Calculated properties

compound	symmetry	method	result
rhombohedral silver bismuth diselenide	R-3m	revPBE+D3(BJ)	unit cell volume (hexagonal axes) 283.5 Å³; number of formula units Z 3
Ti2ZrRh	P4/mmm	vdW-DF3-opt2	volume of the unit cell 67.70 Å³; number of formula units Z 1
SrPd2Ag10	Fmmm	DFT (r2SCAN)	unit cell volume 979.2 Å³; number of formula units Z 4
Hf2ZrNbN4	P2/m	SevenNet-0 (machine-learned potential)	cell volume V 93.85 Å³; number of atoms in the cell 8; volume per atom 11.73 Å³
Y2LuAlO6	R-3	DFT (r2SCAN)	cell volume (hexagonal axes, 30 atoms) 362.5 Å³
Na2Zn2BiAs	P-4m2	SevenNet-l3i5 (machine-learned potential)	cell volume V 147.0 Å³; number of atoms in the cell 6
Ba2MnO3	P-3m1	DFT (r2SCAN)	unit-cell volume 103.2 Å³; number of atoms in the cell 6; volume per atom 17.20 Å³
Pb4SiGe3	P3m1	optB88-vdW	unit cell volume (8 atoms) 267.1 Å³